DFT results

formula & symmetry & theory & ΔE for loss of Zn as a solid [eV per Zn atom] & mass fraction released as Zn in the first step [%] \\
\hline
Zn$_2$AuInO$_4$ & P6$_3$/mmc & r²SCAN & 2.92 & 12.9 \\